{"formula": "SrCaSc₂O₅", "sg": "P2₁2₁2₁", "xc": "r2SCAN", "total spin moment [μB per formula unit]": 0.00}
{"formula": "CrPt₃Se₈", "sg": "C2/m", "xc": "BEEF-vdW", "remark": "another spin order may be lower", "total spin moment [μB/formula unit]": 2.75}
{"formula": "Nb₅VN₁₀", "sg": "Cm", "xc": "r2SCAN", "net moment per formula unit [μB]": 0.00}
{"formula": "CuAu-I-type MnPd", "xc": "PBEsol", "remark": "not the ground state", "magnetic moment [μB per formula unit]": 4.39}